Calculated properties

AlBr₃·6H₂O in #167 by r2SCAN+rVV10 → average Bader volume of Al 3.1 Å^3, average Bader volume of O 17.3 Å^3, average Bader volume of H 2.0 Å^3, average Bader volume of Br 42.0 Å^3
Ni₃Mg₂Ge₂ in #51 by r²SCAN → average Bader volume of Mg 6.1 Å^3, average Bader volume of Ni 15.4 Å^3, average Bader volume of Ge 22.6 Å^3
PdFe₂Br₆Cl₂ in #147 by r2SCAN+U+rVV10 → average Bader volume of Fe 12.3 Å^3, average Bader volume of Pd 16.4 Å^3, average Bader volume of Br 33.4 Å^3, average Bader volume of Cl 33.9 Å^3
Ga₄Pd₃RhY₂ in #115 by r²SCAN → average Bader volume of Y 16.0 Å^3, average Bader volume of Rh 20.7 Å^3, average Bader volume of Pd 22.0 Å^3, average Bader volume of Ga 15.6 Å^3
CoKO₂ in #129 by r2SCAN+U → average Bader volume of K 18.6 Å^3, average Bader volume of Co 9.0 Å^3, average Bader volume of O 14.8 Å^3
Sn₃Zn₄Ba₂Ge in #115 by r²SCAN → average Bader volume of Ba 27.1 Å^3, average Bader volume of Zn 19.0 Å^3, average Bader volume of Sn 30.1 Å^3, average Bader volume of Ge 26.1 Å^3
In₂Pt₉Mg in #123 by r²SCAN → average Bader volume of Mg 4.9 Å^3, average Bader volume of Pt 17.7 Å^3, average Bader volume of In 12.7 Å^3
C₁₀H₁₅ClCuN₂O₂S in #2 by r2SCAN+rVV10 → average Bader volume of Cl 31.5 Å^3
SnY₄PSe₂ in #10 by r2SCAN+rVV10 → average Bader volume of Y 16.1 Å^3, average Bader volume of Sn 38.3 Å^3, average Bader volume of P 32.3 Å^3, average Bader volume of Se 33.0 Å^3
C9H12ClN3O4 in P-1 by r2SCAN+rVV10 → average Bader volume of C 8.7 Å^3, average Bader volume of H 4.2 Å^3, average Bader volume of O 16.1 Å^3, average Bader volume of N 11.0 Å^3, average Bader volume of Cl 33.2 Å^3
CuCo₃La₃ in #63 by r²SCAN → average Bader volume of La 23.8 Å^3, average Bader volume of Co 18.8 Å^3, average Bader volume of Cu 18.5 Å^3
AgTlTeF₆ in #143 by r²SCAN → average Bader volume of Tl 27.9 Å^3, average Bader volume of Ag 24.2 Å^3, average Bader volume of Te 14.6 Å^3, average Bader volume of F 14.5 Å^3
Ga₄AuRuY₂ in #38 by r²SCAN → average Bader volume of Y 15.4 Å^3, average Bader volume of Ru 22.3 Å^3, average Bader volume of Au 24.5 Å^3, average Bader volume of Ga 17.9 Å^3
ZnRh₃Mg₂ in #65 by r²SCAN → average Bader volume of Mg 5.0 Å^3, average Bader volume of Rh 21.3 Å^3, average Bader volume of Zn 11.4 Å^3
Al₄HfSc₃ in #51 by r²SCAN → average Bader volume of Sc 12.5 Å^3, average Bader volume of Hf 20.1 Å^3, average Bader volume of Al 23.7 Å^3
GaRh₂SrSi in #129 by r²SCAN → average Bader volume of Sr 16.8 Å^3, average Bader volume of Rh 21.6 Å^3, average Bader volume of Ga 15.7 Å^3, average Bader volume of Si 14.4 Å^3